| Formula | Space group | System | Method | Remark | S (900 K, doping 1e+18 cm⁻³) [uV/K] | S (900 K, doping 1e+19 cm⁻³) [uV/K] | S (900 K, doping 1e+20 cm⁻³) [uV/K] | S (900 K, doping 1e+21 cm⁻³) [uV/K] |
|---|---|---|---|---|---|---|---|---|
| TiK2HF7 | P21/m | n-type carriers | HSE06 + spin-orbit coupling | The electrons are so heavy that they may hop rather than move in bands, which the calculation assumes | -929 | -731 | -532 | -332 |